Computed values

Crystal & Symmetry & Theory & Result \\
\hline
IrCu2Ga7 & P4/mnc & r2SCAN & unit cell volume (40 atoms) 614.8 Å³ \\
AlB2-type BaGa2 & - & GAM & cell volume (Z = 1) 95.76 Å³; volume per atom 31.92 Å³ \\
InGaPSb & Pmm2, orthorhombic & PBEsol & conventional cell volume 109.3 Å³; number of formula units Z 1 \\
SrPbSiO4 & P212121 & r2SCAN & conventional cell volume 410.5 Å³; number of atoms in the cell 28 \\